First-principles data

When the (101) surface of Bi3AsTe3 [P21/m] (ending in Bi over AsTe3) is calculated with r2SCAN+rVV10, the surface energy is 0.26 J/m².